First-principles data

Calculations on Lu₂PtAl₃ in R-3m with BEEF-vdW yield a lowest optical phonon at the zone centre (negative if imaginary) of 81.39 cm⁻¹.